SOGGA gives La_{Sr} (next to 4 In and 3 Sn) in Sr-In-Sn compound Sr₂InSn [P2₁/m] (site fraction 1/16) a density of states within about 0.4 eV of the Fermi level of 0.577 states/eV per atom. PBEsol gives Sc8TeS3 [I4mm] a density of states within about 0.4 eV of the Fermi level of 0.885 states/eV per atom. r2SCAN gives the La-Zn-Al compound La₁₂Zn₃Al [P4/mmm] a density of states within about 0.4 eV of the Fermi level of 1.198 states/eV per atom. v2-sregTM predicts that praseodymium chromate(V) [I4₁/amd] has a density of states within about 0.4 eV of the Fermi level of 0.753 states/eV per atom, a spin polarisation near the Fermi level of 99.99 % and a largest spin moment on one atom of 1.772 μB.